Simulation summary

- Ti3Ir2AgGaAl2 [Amm2]: DFT (PBEsol) (remark: without LO-TO splitting) highest optical phonon frequency at Γ 360 cm-1
- cubic Rb2O(100)/hexagonal MoSe2(0001), fit 2: r2SCAN+rVV10 interfacial work of separation 0.393 J/m², shortest distance across the interface 3.36 Å, interfacial dipole energy -2.87 eV